Simulation summary

MACE-MPA-0 (machine-learned potential) gives CW in P4/nmm a volume of the unit cell (4 atoms) of 41.64 Å³.

AM05 predicts that Na2O4Se in Cmcm has a volume of the conventional unit cell of 407.9 Å³ and a number of formula units Z of 4.